r2SCAN meta-GGA run on Cu4Ge2Sc2Si2Y [Immm, no. 71] finished: ε1 at 633 nm = 11, imaginary permittivity ε″ at 633 nm = 21